Simulation summary

Q: What does r2SCAN+rVV10 give for wurtzite MgS?
A: The cell volume V is 90.04 Å³, the number of atoms in the cell is 4 and the volume per atom is 22.51 Å³.

Task: estimate the r2SCAN meta-GGA result for orthorhombic IrIn$_3$ (Cmcm).
Answer: unit cell volume (16 atoms) 334.4 Å³

Task: estimate the r2SCAN+rVV10 result for monoclinic Sn$_2$Ge$_2$STe$_3$ (Pm).
Answer: volume of the unit cell (8 atoms) 229.5 Å³

Q: What does DFT (PBEsol) give for tetragonal SrCaTe$_2$ (P4/mmm)?
A: The unit cell volume (4 atoms) is 135.3 Å³ and the volume per atom is 33.84 Å³.

Q: What does r2SCAN meta-GGA give for Zr4Pt2NiPd (Pm)?
A: The cell volume V (8 atoms) is 148.1 Å³ and the volume per atom is 18.51 Å³.

Q: What does r2SCAN meta-GGA give for tetragonal HfNi$_2$Si$_2$ (I4/mmm)?
A: The volume of the unit cell is 133.1 Å³ and the number of atoms in the cell is 10.

Task: estimate the SevenNet-0 (machine-learned potential) result for monoclinic Hf$_3$MoGa$_2$ (P2/m) (remark: doubtful: it relaxed to a cell whose proportions differ from the given one's by over 8%).
Answer: conventional cell volume 110.4 Å³ and number of atoms in the cell 6

Task: estimate the r2SCAN meta-GGA result for B2 HfRh.
Answer: unit cell volume 34.29 Å³, number of formula units Z 1 and volume per atom 17.14 Å³